First-principles data

According to r2SCAN+rVV10, P-6m2 WN(0001) on Fm-3m Na2Te(111) (remark: this method failed a lab check: work of separation) has a work of separation per unit area of 0.957 J m-2.
At the r2SCAN+rVV10 level, monoclinic Ni5Ge3(100) deposited on tetragonal MgF2(110) shows a minimum interfacial distance of 2.08 angstrom and a potential step due to the interface dipole of 0.36 eV.
According to r2SCAN with HSE06 band edges, TaRh3 deposited on c-BN(001) (remark: this method failed its lab check) has an n-type SBH of 3.25 eV and a p-type SBH of 2.54 eV.
At the r2SCAN+rVV10 level, AuSbSe (Pmn21, no. 31) shows a real part ε1 of the complex permittivity for 633 nm light of 3.7 and an imaginary part of the dielectric function at 633 nm of 18.
According to r2SCAN with spin–orbit coupling, cubic sodium antimonide (remark: The undoped crystal's own electrons and holes change the coefficient by 10 μV/K or more up to 10¹⁸ per cm³ at 900 K, and the second set's often at heavier doping and lower temperature too. Those values hang on the gap, and on giving electrons and holes the same relaxation time. r2SCAN usually makes a gap too narrow. HSE06 gives these bands a gap of 0.96 eV) has an intrinsic thermopower at 600 K of -585 uV/K and an intrinsic thermopower at 900 K of -408 uV/K.
At the r2SCAN level, YPt3 deposited on SiGe(100) shows an energy per unit interface area of -0.33 J m-2.
At the r2SCAN level, Ni3RhPt2 (P4/mmm, no. 123) shows a log-log slope of magnetic moment versus volume of 0.76 and a hydrostatic bulk modulus of 234 GPa.
According to r2SCAN+rVV10 shifted to the HSE06 gap, Cd2PAt (I-42d) has a computed absorption edge offset above Eg of 0.04 eV, an energy at which direct absorption first reaches 10 per micrometre of 2.84 eV, an absorption coefficient at 589 nm from direct transitions of 4.9 per μm and a η_max of an ideal 0.5 μm thick solar cell (direct transitions only) of 29.5 %.
At the r2SCAN+rVV10 shifted to the HSE06 gap level, C16H14O2S (P-1) shows a long-wavelength limit of the optical refractive index n∞ of 2.01, a high-frequency relative permittivity of 4.04, a refractive index at 589 nm of 2.33, a birefringence Δn at long wavelengths of 0.893, an optical birefringence at 589 nm of 1.516 and an energy at which direct absorption first reaches 1 per micrometre of 2.66 eV.
According to r2SCAN with spin–orbit coupling, C14H8Cl2N2O2 (P21/c, no. 14) has a spin-orbit-induced spin splitting in the valence band of 0.00 meV, a linear-in-k valence-band spin-splitting parameter of 0.00 eV Å, a conduction band spin-splitting energy of 0.00 meV and a linear spin-splitting coefficient of the conduction band of 0.00 eV Å.
At the r2SCAN level, Pd3PtAg3 (R-3, no. 148) shows an unscreened plasma energy of the conduction electrons of 3.44 eV, a minimum Drude plasma frequency over polarization directions of 3.19 eV, a negative of the ratio of the real to the imaginary part of the permittivity at 633 nm of 0.45, a percentage of solar radiation absorbed by an opaque slab of 34 %, a T_vis of a 10 nm film of 25 % and a width of the hyperbolic region of 0.00 eV.
At the rVV10 level, a sheet of TeAsCl (P63mc) (2 layers) shows a cleavage energy of 0.63 J m-2.
At the r2SCAN+U level, Cu3Ir4O12 (Im-3, no. 204) shows an unscreened plasma energy of the conduction electrons of 2.03 eV, a percentage of solar radiation absorbed by an opaque slab of 64 %, a T_vis of a 10 nm film of 64 % and a mean imaginary part of the interband dielectric function from 800 to 2500 nm of 11.
At the MS1 level, NbSn3S5Se3 (Cm, no. 8) (at 2 GPa) shows a density of states within about 0.4 eV of the Fermi energy of 0.295 states/eV per atom.
At the PBE0 level, Zr3GeO8 (I-42m) shows a high-frequency relative permittivity of 4.47, a lowest optical phonon frequency at Γ of 130 1/cm and a max. Gamma-point phonon frequency (incl. LO/TO splitting) of 813 1/cm.
According to r2SCAN, LaScSi (I4/mmm) has a mean imaginary part of the interband dielectric function from 800 to 2500 nm of 20.